Ni8Mn (I4/mmm, no. 139) / r2SCAN / magnetization M: 1.0 μB/atom
CuAu-ordered Ga2AsP, As_Ga / r2SCAN with HSE06 band edges (remark: further charges may be stable) / (+2/+1) level relative to the valence band maximum: 0.40 eV / (+2/+1) level's depth below the conduction band minimum: 1.50 eV / (+1/0) level relative to the valence band maximum: 0.82 eV / (+1/0) level's depth below the conduction band minimum: 1.07 eV